Computed values

Ni2SbO3 in P-1; r2SCAN+U; modulus of elasticity in shear 43.9 GPa; tensile modulus 114 GPa; Poisson's ratio 0.30; density ρ 5.77 g/cm3; hydrostatic bulk modulus 80.5 GPa; elastic anisotropy index Aᵁ 1.6
Pd7Mn3 in C2/m; DFT (r2SCAN); modulus of elasticity in shear 58.3 GPa; tensile modulus 156 GPa; Poisson's ratio 0.33; density ρ 10.2 g/cm3; hydrostatic bulk modulus 157 GPa; elastic anisotropy index Aᵁ 1.3
Ti4O3N in Pm-3m; DFT (r2SCAN); modulus of elasticity in shear 110 GPa; tensile modulus 285 GPa
Ta3Te2 in I4/mmm; r2SCAN+rVV10; modulus of elasticity in shear 32.5 GPa; tensile modulus 84.4 GPa; Poisson's ratio 0.30; density ρ 11.9 g/cm3; hydrostatic bulk modulus 54.7 GPa; elastic anisotropy index Aᵁ 6.7